Computed values

Crystal; Symmetry; observed; Functional; Remark; Bulk-to-shear modulus ratio; Longitudinal wave speed c_L [km/s]; Shear wave velocity [km/s]; Debye velocity [km/s]; Debye temp. [K]; Minimum lattice thermal conductivity κ_min [W/(m K)]
ScAlF6; Fm-3m; -; DFT (r2SCAN); -; 2.01; 8.29; 4.53; 5.06; 627; 1.7
GeNb3O6; P6_3/mcm, hexagonal; -; DFT (r2SCAN); metallic, and in good metals electrons carry most of the heat; 2.19; 6.04; 3.22; 3.60; 452; 1.2
K2ZnTe2; Ibam; -; r2SCAN+rVV10; -; 2.27; 2.94; 1.55; 1.73; 158; 0.32
Nd3Si2S8I; C2/c, monoclinic; -; DFT (r2SCAN); -; 2.21; 4.46; 2.37; 2.65; 273; 0.61
Nb4SiB; P4/mcc; -; DFT (r2SCAN); metallic, and in good metals electrons carry most of the heat; 1.58; 7.21; 4.22; 4.68; 565; 1.4
BaNi5InP2; P4/mmm, tetragonal; -; DFT (r2SCAN); metallic, and in good metals electrons carry most of the heat; 3.01; 4.02; 1.93; 2.17; 257; 0.70
Zr3NiRh2; Cmmm, orthorhombic; -; DFT (r2SCAN); metallic, and in good metals electrons carry most of the heat; 6.16; 4.82; 1.76; 2.00; 230; 0.70
Co3Ni2Pt2; C2/m, monoclinic; -; DFT (r2SCAN); metallic, and in good metals electrons carry most of the heat; 2.43; 5.06; 2.61; 2.92; 378; 1.1
AgSn2GeAs4; I-42m; -; r2SCAN+rVV10; metallic, and in good metals electrons carry most of the heat; 7.18; 3.45; 1.18; 1.34; 134; 0.36
La2ZnAl; Pmm2, orthorhombic; -; DFT (r2SCAN); metallic, and in good metals electrons carry most of the heat; 1.93; 3.50; 1.94; 2.16; 217; 0.47
YPt5Ge; P4/mmm; -; DFT (r2SCAN); metallic, and in good metals electrons carry most of the heat; 2.71; 4.25; 2.11; 2.37; 275; 0.72
Sc3RhGa5; Amm2; -; DFT (r2SCAN); metallic, and in good metals electrons carry most of the heat; 1.66; 5.44; 3.14; 3.49; 401; 0.97
Tm3Pt2Ga9; Immm; -; DFT (r2SCAN); metallic, and in good metals electrons carry most of the heat; 1.74; 4.22; 2.40; 2.67; 304; 0.74
Sr4AuBi2; R-3m; -; r2SCAN+rVV10; metallic, and in good metals electrons carry most of the heat; 1.89; 2.94; 1.63; 1.82; 165; 0.32
NbWMn4; P-3m1, trigonal; -; DFT (r2SCAN); metallic, and in good metals electrons carry most of the heat; 1.13; 5.20; 3.31; 3.64; 449; 1.1
La4MgRu; F-43m, cubic; -; DFT (r2SCAN); metallic, and in good metals electrons carry most of the heat; 2.91; 3.25; 1.58; 1.77; 169; 0.36
Nb6W5Al; Immm, orthorhombic; -; DFT (r2SCAN); metallic, and in good metals electrons carry most of the heat; 2.60; 5.26; 2.65; 2.97; 345; 0.89
MoRu5Si4; P4/mmm, tetragonal; -; DFT (r2SCAN); metallic, and in good metals electrons carry most of the heat; 2.32; 6.97; 3.65; 4.08; 520; 1.5
YScPd2; P4/mmm, tetragonal; -; DFT (r2SCAN); metallic, and in good metals electrons carry most of the heat; 2.91; 4.62; 2.24; 2.52; 278; 0.70
germanium disulfide; I-42d, tetragonal; GeS2 (amorphous): Debye temperature = 170 K (low-temperature limit); DFT (r2SCAN); -; 1.50; 3.82; 2.27; 2.51; 258; 0.56
Bi3ScO6; R-3, rhombohedral; -; DFT (r2SCAN); -; 2.08; 3.91; 2.11; 2.36; 279; 0.71
C8H9N3O2S2; P-1, triclinic; -; r2SCAN+rVV10; -; 2.14; 3.76; 2.02; 2.25; 312; 0.94
TlCuZrSe3; Cmcm, orthorhombic; -; DFT (r2SCAN); -; 1.78; 3.22; 1.83; 2.03; 209; 0.46
C7H6NNaO3S2; P2_12_12_1, orthorhombic; -; r2SCAN+rVV10; -; 1.81; 3.77; 2.13; 2.37; 315; 0.89
gadolinium trihydride; P6_3/mmc, hexagonal; -; DFT (r2SCAN); -; 1.49; 4.89; 2.91; 3.22; 444; 1.3